## Au2GeSr (space group Cmcm)
r²SCAN results
calculated band gap: 0.00 eV

## CuMg5Pd4 (space group P4/mmm)
r²SCAN results
perceptual lightness L*: 86
CIELAB a*: 2
b* (CIELAB color): 10
chroma (C*_ab): 10

## PtSe6Sn2 (space group P-31m), 2D sheet, 2 layers
r²SCAN+rVV10+SOC results
cleaving energy: 0.29 J m⁻²

## NOZr6 (space group R-3)
r²SCAN results
free-carrier plasma frequency: 2.5 eV
rms Fermi velocity √⟨v_F²⟩: 0.29 ×10⁶ m/s
D(E_F) including both spins: 0.54 per eV per atom
electron-phonon coupling strength: 0.35
transport e-ph coupling strength (λ_tr): 0.36
energy below which phonons contribute 50% of the transport coupling constant λ_tr: 20 meV

## As2AuTi6 (space group P-62m)
PET-OMat-S (machine-learned potential) results
lowest zone-center optical phonon frequency (negative if imaginary): 82.63 1/cm

## Ba2Ge3Pd4Sb (space group P-4m2)
r²SCAN results
density: 7.86 g/cm³

## GaMn3 (space group P4mm)
r²SCAN results
optical absorption per unit volume of a small spherical particle in water between 400 and 700 nm: 17 μm²/μm³
optical absorption per unit volume of a small spherical particle in water between 700 and 1350 nm: 5.3 μm²/μm³

## β-Al1.25In0.5Ga0.25O3/β-Al0.5Ga1.5O3 heterojunction, strained to β-Ga2O3 (−201)
a dielectric-dependent hybrid + SOC results
conduction band step from β-Al1.25In0.5Ga0.25O3 to β-Al0.5Ga1.5O3: -0.289 eV
calculated band gap E_g of β-Al1.25In0.5Ga0.25O3: 5.59 eV
calculated band gap E_g of β-Al0.5Ga1.5O3: 5.41 eV

## monoclinic silver(I) carbonate
r²SCAN results
energy above hull (E_hull): 0.0 meV atom⁻¹
cohesive energy of the solid: 4.50 eV atom⁻¹
density: 6.10 g/cm³
experiment: density 6077 kg/m³ (298 K)

## sodium heptafluoroniobate(V) (Na2NbF7) (space group C2/c)
HSE results
calculated band gap: 6.97 eV

## GeSn(311) slab (space group F-43m)
r²SCAN results
surface energy σ: 0.99 J m⁻²

## CuS3ScSn (space group Pnma)
r²SCAN results
mean Bader charge on copper atoms: 0.44 e
mean Bader charge on scandium atoms: 1.84 e
mean Bader charge on tin atoms: 1.17 e
mean Bader charge on sulfur atoms: -1.15 e

## Ba3Pt3Zn (space group C2/m)
r²SCAN results
DOS(E_F): 0.36 per eV per atom

## C26H22MnN12 (space group P-1)
r²SCAN+rVV10 results
C11: 18.1 GPa
C12: 11.9 GPa
C13: 8.1 GPa
C22: 35.5 GPa
C23: 7.1 GPa
C33: 22.1 GPa

## zinc(II) selenide (ZnSe), In-on-Zn substitution
HSE results
M_tot (q = +1): 0 Bohr magnetons

## Al5CuTe8 (space group P-42m)
r²SCAN+rVV10 results
V/N: 30.1 Å³ per atom